[DFT-r2SCAN] Y2Si2O7 (space group #11): bulk modulus = 116 GPa [measured: Y2Si2O7 (γ, P21/c): bulk modulus 112 GPa (ceramic)]
[r2SCAN+U] NiAlIrO6 (space group #163): bulk modulus = 160 GPa
[MACE-MPA-0+D3(BJ) (machine-learned potential)] YInCO (space group #186): bulk modulus = 116 GPa
[r2SCAN+rVV10] C10H18O4 (space group #2): bulk modulus = 14 GPa
[r2SCAN+rVV10] C2H12Cl2N8O10Sr (space group P-1): bulk modulus = 22 GPa
[DFT-r2SCAN] Ni2RhZn3 (space group #65): bulk modulus = 178 GPa
[r2SCAN+U] Sc3WO6 (space group R-3): bulk modulus = 194 GPa
[DFT-r2SCAN] LaIrGa2Al4 (space group #123): bulk modulus = 102 GPa
[DFT-r2SCAN] Ag8Al (space group I4/mmm): bulk modulus = 106 GPa
[DFT-r2SCAN] MnGeO (space group #31): bulk modulus = 92 GPa
[DFT-r2SCAN] TiCuAg (space group P4/nmm): bulk modulus = 124 GPa
[DFT-r2SCAN] CoIr2 (space group Immm): bulk modulus = 301 GPa